Computed values

According to r2SCAN meta-GGA, La6O12Sb4Te3 (Fd-3m) has an elastic constant (C11) of 137 GPa, an elastic constant (C12) of 58.1 GPa and an elastic constant (C44) of 35.3 GPa. At the r2SCAN+U+rVV10 level, C4H10CoKN2O7 (P2/c) shows an elastic constant (C46) of -1.4 GPa. According to r2SCAN meta-GGA, intermetallic TaNbAu (P2_1/m) has an elastic constant (C46) of 14.6 GPa. According to r2SCAN meta-GGA, intermetallic Ba2Sr5Ca5 (C2/m) has an elastic constant (C44) of 10.2 GPa, an elastic constant (C55) of 9.1 GPa, an elastic constant (C66) of 11.9 GPa, an elastic constant (C15) of -0.2 GPa, an elastic constant (C25) of -0.2 GPa and an elastic constant (C35) of 0.2 GPa. According to r2SCAN+rVV10, AsSSe (P2_1) has an elastic constant (C11) of 24.0 GPa, an elastic constant (C12) of 8.1 GPa, an elastic constant (C13) of 9.2 GPa, an elastic constant (C22) of 19.7 GPa, an elastic constant (C23) of 8.9 GPa and an elastic constant (C33) of 21.6 GPa. According to r2SCAN meta-GGA, intermetallic La2Au5Al5 (Pmmm) has an elastic constant (C11) of 207 GPa, an elastic constant (C12) of 71.1 GPa, an elastic constant (C13) of 81.5 GPa, an elastic constant (C22) of 175 GPa, an elastic constant (C23) of 71.6 GPa and an elastic constant (C33) of 169 GPa. At the r2SCAN meta-GGA level, BaGaPO (P3m1) shows an elastic constant (C11) of 120 GPa, an elastic constant (C12) of 43.6 GPa, an elastic constant (C13) of 44.0 GPa, an elastic constant (C33) of 97.9 GPa, an elastic constant (C44) of 33.5 GPa and an elastic constant (C14) of -16.0 GPa. At the r2SCAN+U level, the titanium oxide Ti11O18 (P1) shows an elastic constant (C11) of 259 GPa, an elastic constant (C12) of 119 GPa, an elastic constant (C13) of 126 GPa, an elastic constant (C22) of 261 GPa, an elastic constant (C23) of 129 GPa and an elastic constant (C33) of 280 GPa.